Calculated properties

## HgAsP (P3m1), p-type carriers
r2SCAN + spin-orbit coupling results
remark: The undoped crystal's own electrons and holes change the coefficient by 10 μV/K or more up to 10¹⁹ per cm³ at 600 K and up to 10¹⁹ at 900 K, and the second set's often at heavier doping and lower temperature too. Those values, of which some even have their sign reversed, hang on the gap, and on giving electrons and holes the same relaxation time. r2SCAN usually makes a gap too narrow. HSE06 gives these bands a gap of 0.61 eV
thermoelectric power at 600 K and a carrier density of 1e+18 cm⁻³: 97 μV/K
thermoelectric power at 600 K and a carrier density of 1e+19 cm⁻³: 396 μV/K
thermoelectric power at 600 K and a carrier density of 1e+20 cm⁻³: 219 μV/K
thermoelectric power at 600 K and a carrier density of 1e+21 cm⁻³: 73 μV/K